Calculated properties

MgGa2Se4 [P-42m]; PET-OMAD-S (machine-learned potential); C44: 22.12 GPa; isotropic Poisson ratio (VRH): 0.289; polycrystalline longitudinal sound velocity: 3.797 km s⁻¹; transverse acoustic velocity vT in polycrystalline form: 2.070 km s⁻¹; Debye characteristic temperature from elastic data: 235.6 K